- ordered In0.5Ga0.5N (P-4m2): SevenNet-l3i5+D3(BJ) (machine-learned potential) unit cell volume (4 atoms) 54.17 Å³, volume per atom 13.54 Å³
- ordered LaCo2BSi0.5Ge0.5 (Amm2): r²SCAN+rVV10 unit cell volume 298.0 Å³, number of atoms in the cell 20
- BiFe2AlO6 (R3): MACE-MPA-0 (machine-learned potential) unit cell volume (hexagonal axes) 344.8 Å³, number of atoms in the cell 30
- B2Al4N5As (P3m1): HSE06 hybrid DFT unit cell volume (12 atoms) 126.6 Å³
- AgCd2AlTe4 (I-42m): r2SCAN meta-GGA unit cell volume (Z = 2) 526.9 Å³, volume per atom 32.93 Å³
- SrMg4Pt2 (P42/mnm): r2SCAN meta-GGA unit cell volume (Z = 2) 298.6 Å³, volume per atom 21.33 Å³
- CeW4O13 (I4/mmm): r2SCAN meta-GGA unit cell volume 503.6 Å³, number of atoms in the cell 36
- CdI2-type PtO2: rev-vdW-DF2 unit cell volume (3 atoms) 35.09 Å³